Fe6In2Sn3Pb in #44 by r2SCAN+rVV10 (remark: not the ground state) → total spin moment per formula unit 13.80 μB
Mn3WB8 in #69 by r2SCAN+rVV10 (remark: another spin order may be lower) → total spin moment 9.88 μB per formula unit
Li3Gd(BO3)2 in #14 by DFT-r2SCAN → total spin moment 0.00 μB per formula unit
Li4CuTiSi2O9 in #99 by DFT-r2SCAN → magnetic moment 0.00 μB/formula unit